First-principles data

* Ga2In6O8Pt (Fm-3m): r²SCAN largest principal value of the lattice thermal conductivity tensor at 300 K calculated with the r²SCAN functional 11.53 W/(m·K)